| compound | space group | system | functional | remark | result |
|---|---|---|---|---|---|
| Sr$_2$Ca$_6$IrPd | Fm$\bar{3}$m | - | r2SCAN meta-GGA | - | plasma frequency 3.27 eV; rms Fermi velocity 4.76 ×10⁵ m/s; resistivity times mean free path 22.8 ×10⁻¹⁶ Ω m² |
| Ba$_2$AlH$_7$ | C2/c | - | r2SCAN meta-GGA | - | vibrational free energy (50 K) 131 meV/atom; vibrational free energy (100 K) 129 meV/atom; vibrational free energy (200 K) 121 meV/atom; vibrational free energy (298 K) 109 meV/atom; vibrational free energy (600 K) 47 meV/atom; vibrational free energy (1000 K) -80 meV/atom |
| TlAg$_2$TcCl$_8$ | P$\bar{1}$ | - | r²SCAN+rVV10 | - | quadrupole coupling size (Tc) 10.1 MHz; highest NQR line (Tc) 1.68 MHz |
| HfSiS(001)/ZnGa$_2$S$_4$(100) | - | - | r²SCAN+rVV10 | this method failed a lab check: work of separation | work of separation 0.181 J/m² |
| Sr$_3$Al$_2$Bi$_4$ | C2/c | - | r²SCAN+rVV10 | - | gap slope with pressure -26.0 meV/GPa; computed gap slope with log volume 0.90 eV; hydrostatic bulk modulus 34.5 GPa |
| Cs$_4$KLiFe$_2$F$_{12}$ | R$\bar{3}$m | - | HSE06 hybrid DFT | - | computed least direct gap 5.37 eV |
| LiU$_2$O$_6$ | Pnn2 | - | HSE06 hybrid DFT | - | sizes of the largest moments within atomic spheres (U) 0.89 μB |
| SnIrO$_4$ | Cmmm | - | r2SCAN meta-GGA | - | colour CIELAB (L*) 49; colour CIELAB (a*) -5; colour CIELAB (b*) -8; colour CIELAB (C*) 9 |
| TaW$_3$ | Cmcm | - | r2SCAN meta-GGA | - | absorption of a small sphere in water (400 to 700 nm) 12 μm²/μm³; absorption of a small sphere in water (700 to 1350 nm) 4.3 μm²/μm³ |
| Mg$_{14}$ZrAl | P$\bar{6}$m2 | - | r2SCAN meta-GGA | - | magnetisation 0.011 T; spin polarisation at Fermi level -3 % |
| Sc$_4$Ga$_2$N | I4/mmm | - | DFT (PBEsol) | - | density of states within about 0.2 eV of the Fermi level 0.601 states/eV per atom; shear modulus (Hill average) 34.52 GPa; Young's modulus (Hill average) 92.13 GPa; elastic constant C11 202.6 GPa; elastic constant C12 35.99 GPa; elastic constant C13 52.44 GPa |
| TlNbSe$_2$ | P$\bar{6}$m2 | double counting: fixed, bands: r2scan, kelvin: 600 | r²SCAN+DMFT at 600 K with a fixed double counting | - | magnetic ions' share of the states at the poorer edge of the gap by DMFT, taken as 0 if there is no gap or a wide band sets it 0.00 % |
| C$_{36}$H$_{44}$ | P$\bar{1}$ | - | r²SCAN+rVV10 shifted to the HSE06 gap | - | refractive index at 589 nm (at 36° from b) 1.60; refractive index at 589 nm (at 32° from c) 1.86; refractive index at 589 nm (at 33° from a) 2.54 |
| HfGeTe | P4/nmm | electrons | r²SCAN + SOC | The undoped crystal's own electrons and holes change the coefficient by 10 μV/K or more up to 10²¹ per cm³ at 300 K, up to 10²¹ at 600 K and up to 10²¹ at 900 K, and the second set's often at heavier doping and lower temperature too. Those values, of which some even have their sign reversed, hang on the overlap, and on giving electrons and holes the same relaxation time. r2SCAN can close a real gap. HSE06 gives these bands no gap | Seebeck coefficient at 300 K (doping 1e+21 per cm³) 2 μV/K |
| Pt$_4$B | R$\bar{3}$m | - | r2SCAN meta-GGA | - | resistivity times mean free path along worst axis 15.0 ×10⁻¹⁶ Ω m² |
| tantalum(IV) oxide | I4$_1$/a | at T = 300 K | r2SCAN meta-GGA | - | lattice thermal conductivity 8.9 W/(m K); isotopically pure lattice thermal conductivity 8.9 W/(m K); lattice thermal conductivity in 100 nm grains 5.7 W/(m K); lattice thermal diffusivity 3.3 mm²/s; isochoric heat capacity 2.72 MJ/(m³ K); heat capacity weighted anharmonic linewidth percent of frequency 1.7 |
| β-silver tetraiodocadmate | I$\bar{4}$2m | +2.4% equibiaxial strain in (100) | HSE06 hybrid DFT | - | computed smallest direct gap 2.900 eV; energy relative to the unstrained cell 1.835 meV/atom; mean in-plane stress, positive in tension 0.299 GPa |
| Ca$_3$V$_2$O$_3$S$_4$ | P6$_3$ | - | r2SCAN meta-GGA | - | shear modulus 16.9 GPa; Young's modulus 46.4 GPa; Poisson ratio 0.37; density 3.09 g/cm³; hydrostatic bulk modulus 60.4 GPa; universal anisotropy index 0.68 |
| distrontium nitride(0001) surface | R$\bar{3}$m | - | r2SCAN meta-GGA | - | work function 3.3 eV |
| δ′-dititanium nitride | - | - | r2SCAN meta-GGA | - | compliances at 0 K (S11 + S12) 2.16 1/TPa; compliances at 0 K (S13) -0.65 1/TPa; compliances at 0 K (S33) 3.64 1/TPa |
| SrK$_6$F$_8$ | R$\bar{3}$ | - | DFT-LDA | doubtful | hole mass (harmonic mean over directions) 5.057 m_e |
| SrAg$_4$In$_8$(101) surface | I4/mmm | - | r2SCAN meta-GGA | - | surface energy 0.5 J/m2 |
| TaTe$_2$Br$_2$ | C2/m | - | r²SCAN+rVV10 | - | nearest neighbours (Te–Te) 2.66 Å; nearest neighbours (Ta–Br) 2.77 Å |
| Ag$_2$HgSiS$_4$ | I$\bar{4}$2m | S$_{\mathrm{Si}}$ | HSE06 hybrid DFT | further charges may be stable | transition level above valence band (+2/0) 0.70 eV; transition level below conduction band (+2/0) 0.83 eV; transition level above valence band (0/-1) 1.07 eV; transition level below conduction band (0/-1) 0.46 eV; transition level above valence band (-1/-2) 1.31 eV; transition level below conduction band (-1/-2) 0.22 eV |